DFT results

compound	space group	system	method	antisite pair formation energy (nearby sites) [eV]
γ-TaON	-	single N ↔ O site swap, charge: 0	r²SCAN	0.37
pyrochlore Lu2Ti2O7	Fd-3m, No. 227	single Lu ↔ Ti site swap, charge: 0	r²SCAN	1.32
GaAl3O6	R-3, No. 148	single Al ↔ Ga site swap, charge: 0	r²SCAN	-0.04
Ca3Bi2Te6	R-3m, No. 166	single Bi ↔ Ca site swap, charge: 0	r²SCAN+rVV10	0.40
AgMg2InS4	I-42m, No. 121	single In ↔ Mg site swap, charge: 0	r²SCAN	0.35
ScAlN2	Pmc21, No. 26	single Al ↔ Sc site swap, charge: 0	r²SCAN	-0.07
TiV2O4	Fd-3m, No. 227	single Ti ↔ V site swap, charge: 0	r²SCAN+U	0.81
Y2Ge5	Pmmn, No. 59	single Ge ↔ Y site swap, charge: 0	r²SCAN	2.28